Simulation summary

1. Pb2HgNpO8 in Cmmm, #65: r²SCAN shifted to the HSE06 gap static index of refraction (electronic only) 2.40, high-frequency dielectric constant 5.76, refractive index n (λ = 589 nm) 2.70, long-wavelength birefringence 0.201, birefringence Δn at 589 nm 0.512, direct optical absorption onset E_onset at 1 μm⁻¹ 2.24 eV